First-principles data

| compound | symmetry | theory | remark | result |
|---|---|---|---|---|
| melt-quenched amorphous germanium-silicon-selenium (29 at.% Ge, 32 at.% Si and 39 at.% Se) | - | r2SCAN+rVV10 | a learned potential made the glass | volumetric mass density 4.036 g cm⁻³; Young's modulus of elasticity 49.724 GPa; average CN 3.213; bond length averaged over all bonds 2.392 Å; formation energy relative to the pure elements -0.105 eV per atom |
| rhombohedral PbSi₄C₅ | R3m | PET-OMat-S+D3(BJ) (machine-learned potential) | without LO-TO splitting | highest-frequency Γ mode without LO–TO splitting 926 cm^-1 |